Compound	Symmetry	Case	Functional	Remark	Result
orthorhombic NdGaO3 (100) grown on monoclinic HfSe3 (001)	-	-	r²SCAN+rVV10	-	work of interfacial separation 0.50 J/m2; shortest interfacial contact distance 3.22 Å; interface dipole barrier 0.37 eV
Ga2HfY2	-	(100) film, film thickness ~14 Å, plane indexed on the ordered lattice, Pb replacing the outermost Ga atoms	HSE03	-	theoretical bandgap energy 0.0 eV
SrAgSCl	P4/nmm	-1.2% uniaxial strain along [001]	DFT (r2SCAN)	-	lowest ω_opt(Γ) (< 0 if imaginary) 38.39 cm-1; relative permittivity ε_r (electronic contribution, averaged over directions) 5.097; static refractive index n(0) averaged over directions 2.258
GaO3Tl	#194	-	DFT (r2SCAN)	-	ρ_calc 8.72 g/cm3; atomization energy per atom 4.09 eV/atom
HgP2	Pna21	temperature: 600, bands: hse06, carriers: holes, doping: 19	AMSET without the carriers' screening of phonons (r²SCAN's bands fitted to HSE06's, with spin-orbit coupling)	-	AMSET hole drift mobility at T = 600 K 26 cm²/Vs; AMSET hole mobility along the second-best axis at 600 K 26 cm²/Vs; polar optical phonon (POP) fraction of intrinsic hole scattering at 600 K 92 %; Fröhlich scattering rate for holes in the pristine material at 600 K 96.7 per ps; μ_h (p = 10¹⁹ cm⁻³, 600 K, AMSET) 22 cm²/Vs; σ (p = 10¹⁹ cm⁻³, 600 K, AMSET) 35 S/cm
O24P6Sn3W	#146	-	DFT (r2SCAN)	-	electron effective mass for density of states calculations 16 m0; effective conduction band density of states (300 K) 1.6e+21 cm^-3; gap to the next-higher conduction band 0.01 eV; valence-band hole effective mass 9.5 m0; valence band DOS mass 14 m0; valence band effective density of states N_v at 300 K 1.3e+21 cm^-3
CuNa2O4Zr	#12	-	HSE06, on the structure from r²SCAN+U	-	electronic dielectric constant 3.68
GdMnGe2O7	Cmme	at 300 K	r²SCAN+U	-	intragranular κ_lat along the a axis (grain size 100 nm) 4.1 W m-1 K-1; κ_L ∥ b (within one 100 nm grain) 3.9 W m-1 K-1; intragranular κ_lat along the c axis (grain size 100 nm) 5.4 W m-1 K-1
PdS3Si	#12	-	r²SCAN+rVV10	-	effective hole mass 6° away from the [10−1] direction 1.4 m0; hole effective mass along the b axis 2.3 m0; effective hole mass along a direction tilted 22° from the normal to the a–b plane 4.1 m0
AgAl3As2Te2	#115	V_Te	DD-RSH-CAM	-	(0/1−) CTL above the VBM 0.90 eV; (0/1−) CTL below the CBM 0.83 eV; (1−/2−) CTL above the VBM 1.47 eV; (1−/2−) CTL below the CBM 0.26 eV
KLiSi2O5	P21	holes	HSE06 + spin-orbit coupling	The holes are so heavy that they may hop rather than move in bands, which the calculation assumes	maximum power factor divided by relaxation time at 300 K 7.8 ×10¹⁰ W/(m K² s); maximum power factor divided by relaxation time at 600 K 7.6 ×10¹⁰ W/(m K² s); maximum power factor divided by relaxation time at 900 K 7.3 ×10¹⁰ W/(m K² s)
CoFe2NPt	#123	-	DFT (r2SCAN)	-	L* (CIELAB colour) 77; a* value 2; b* value 0.00; CIELAB chroma C* 2
Bi5F6Ga	#155	wavelength: 193	hybrid DFT (HSE06)	-	HSE06 refractive index at 193 nm 1.13; HSE06 birefringence at 193 nm 0.099
GeMoSc	#129	-	DFT (r2SCAN)	-	L* (CIELAB colour) 78; a* value 6; b* value -4; CIELAB chroma C* 7
Br6ReTl2	#225	-	r²SCAN + spin-orbit coupling	-	MAE/V 0.21 MJ/m³; magnetic anisotropy ΔE 0.35 meV per magnetic atom
Cl4LiSrTl	#11	-	r²SCAN shifted to the HSE06 gap + spin-orbit coupling	-	n_b(589 nm) 1.83; 589 nm index of refraction with vibration direction approximately normal to (100) 1.83; n (λ = 589 nm, E at 6° to c) 1.88